Crystal, Symmetry, Functional, Result
NiMnTeS, R3m, r²SCAN+rVV10, mean Ni on-site force constant 155 N/m; mean Mn on-site force constant 99 N/m; mean Te on-site force constant 127 N/m; mean S on-site force constant 117 N/m
GdPS4, I41/acd, r²SCAN, mean Gd on-site force constant 103 N/m; mean P on-site force constant 395 N/m; mean S on-site force constant 152 N/m